{"formula": "W₂Ru₅SiB₂", "sg": "P4/mbm", "xc": "r2SCAN", "interband ε2 (0.5 eV)": 17, "interband ε2 (0.75 eV)": 14, "interband ε2 (1 eV)": 20, "interband ε2 (1.25 eV)": 25, "interband ε2 (1.5 eV)": 29, "interband ε2 (2 eV)": 29}